Simulation summary

Crystal, Symmetry, Theory, Eem(Mn²⁺) from r²SCAN+U [eV]
CdBe2Se3, "Fdd2, #43", "r2SCAN+U, scaled to measurement", 2.15